Calculated properties

compound; symmetry; case; method; result
tetragonal Cu4 La9 O18 Pd5; P4/mmm, #123; -; r²SCAN; bulk modulus K 147 GPa
CsGdS2; P63/mmc; at 300 K; r2SCAN+rVV10; "frequency ω at which the normalized cumulative κL of 100 nm grains reaches 50% 59 1/cm; frequency ω at which the normalized cumulative κL of 100 nm grains reaches 90% 113 1/cm"
triclinic O7 P2 V1 Zn1; P-1, #2; -; r2SCAN+U; "average QTAIM atomic volume of Zn 10.1 Å³; average QTAIM atomic volume of V 10.7 Å³; average QTAIM atomic volume of P 2.7 Å³; average QTAIM atomic volume of O 13.9 Å³"
Ca5Rh2; C2/m; -; r²SCAN; "Ca-3d N(EF) per eV per Ca atom 0.43; Rh-4d N(EF) per eV per Rh atom 0.32"
monoclinic C3 V2 Zr2; C2/m, #12; neutral v(V), V-rich; r²SCAN; formation energy E_f 4.5 eV
Mn3CrO6; R-3; -; r2SCAN+U; "average second-order on-site IFC of Mn atoms 268 N/m; average second-order on-site IFC of Cr atoms 362 N/m; average second-order on-site IFC of O atoms 203 N/m"
monoclinic Ba1 S3 Zr1; Cc, #9; -; r2SCAN+rVV10; "nearest-neighbour Zr–S distance 2.50 angstrom; nearest-neighbour Ba–S distance 3.20 angstrom"
rhombohedral In1 Rh4 Y3; R-3m, #166; -; r²SCAN; "elastic shear modulus 40.8 GPa; Young modulus 110 GPa; lateral contraction ratio ν 0.35; crystal density 8.69 g/cm^3; bulk modulus under hydrostatic loading 126 GPa; universal anisotropy index (5G_V/GR + KV/KR − 6) 0.10"
(In0.75Al0.25)2O3; R-3c, #167; configurationally random alloy; HSE06; calculated band gap Eg 3.2 eV
MnZr2TiS6; R3; -; r²SCAN; "stiffness matrix element C11 124 GPa; stiffness matrix element C12 52.0 GPa; stiffness matrix element C13 61.8 GPa; stiffness matrix element C33 137 GPa; stiffness matrix element C44 39.5 GPa; stiffness matrix element C14 -7.5 GPa"
monoclinic As2 La1 Te2 Y1; P21/m, #11; 2 + 2 superlattice; r²SCAN; formation enthalpy -1.4 eV atom⁻¹
rhombohedral Ir1 La2 Rh3; R-3m, #166; -; r²SCAN; "unscreened Drude plasma energy 3.41 eV; lowest plasmon energy ħω_pl 10.42 eV; −ε1/ε2 at 633 nm 0.43; percentage of solar radiation absorbed by an opaque slab 37 %; fraction of daylight transmitted by a 10-nm-thick film 21 %; energy width ΔE of the hyperbolic window 0.00 eV"